Simulation summary

cadmium beryllium sulfide (CdBeS<sub>2</sub>) (No. 26), (010) face, S-terminated, with Be beneath; r²SCAN; vertical relaxation of surface sulfur (negative towards the centre of the slab): 0.07 angstrom
CaLaGa<sub>3</sub>OS<sub>6</sub> (No. 4); r2SCAN with spin–orbit coupling; spin splitting ΔE<sub>VB</sub>: 0.00 meV; VB spin-splitting coefficient α: 0.06 eV Å; conduction-band spin splitting: 0.00 meV
calcium iridium tantalum oxide (Ca<sub>2</sub>IrTaO<sub>6</sub>) (No. 14), partner: Ag(111); r²SCAN; adhesion work on the Ag(111) surface (r2SCAN meta-GGA): 0.76 J/m^2
TiAl<sub>3</sub>(001)/MgSiAs<sub>2</sub>(101); r2SCAN+rVV10 (remark: this method failed a lab check: work of separation); interfacial work of separation: 2.04 J/m^2